## scheelite-type zirconium silicate
DD-RSH-CAM results
theoretical band-gap energy: 7.33 eV
measured: ZrSiO4 (body-centred tetragonal, I41/amd): band gap 6.5 eV (approximate experimental value)

## Sb3O4F (space group Cc)
HSE results
theoretical band-gap energy: 3.65 eV

## Bi3AuSe2 (space group P-3m1)
HSE results
theoretical band-gap energy: 0.00 eV

## KGe2V3O9 (space group P63/mmc)
HSE results
theoretical band-gap energy: 3.02 eV